Q: What does r2SCAN+U+rVV10 give for Tl3Mn2Cl2F5 [I4/mmm, no. 139]?
A: The total magnetization per formula unit is 0.00 μ_B.

Task: estimate the r2SCAN+rVV10 result for potassium indium tungsten oxide (KInWO4) [C2/m, no. 12].
Answer: total magnetization per formula unit 0.00 μ_B